With r²SCAN+rVV10, we obtain for BaInN in C2/m a main component V_zz of the EFG tensor at Ba of 9.85 ×10²¹ V/m², a Ba-site field-gradient asymmetry parameter of 0.91, a magnitude of C_Q(Ba) of 56.2 MHz, a Ba NQR frequency ν_NQR (highest line) of 31.7 MHz, a main component V_zz of the EFG tensor at In of 8.38 ×10²¹ V/m² and an In-site field-gradient asymmetry parameter of 0.30.